Calculated properties

r²SCAN gives Sc3ZrZn4 [P4/mmm] a d(log moment)/d(log volume) of 2.38 and a hydrostatic bulk modulus of 88.7 GPa.
r2SCAN+rVV10 gives C8HN4O2Rb [P21/c] a computed smallest direct gap of 1.73 eV.